Calculations on FeZr3 in Cmcm, #63 with DFT (PBEsol) yield a magnetic moment of 0.00 μB/atom. Calculations on Co4Ga6GeRh7Zn2 in P4/mmm, #123 (double counting: fixed, bands: r2scan, kelvin: 600) with r2SCAN+DMFT at 600 K with a fixed double counting yield a magnetic ions' share of the states at the poorer edge of the gap by DMFT, taken as 0 if there is no gap or a wide band sets it of 0.00 %. Calculations on Dy2Na3Se6Sm in C2/m, #12 with r2SCAN+rVV10 shifted to the HSE06 gap yield a refractive index at 589 nm (perpendicular to the ab plane) of 2.41, a refractive index at 589 nm (along b) of 2.60 and a refractive index at 589 nm (along a) of 2.60. Calculations on HoS2Tl in R-3m, #166 with r2SCAN + spin-orbit coupling yield a undoped conductivity over relaxation time (900 K) of 0.00045 ×10¹⁸ per Ω m s.